Within r2SCAN, Ti4Ir2N (Fd-3m) is found to have a Ti 3d projected DOS at the Fermi level (states/eV per Ti atom) of 1.15, an Ir 5d projected DOS at the Fermi level (states/eV per Ir atom) of 0.55 and a N 2p projected DOS at the Fermi level (states/eV per N atom) of 0.054.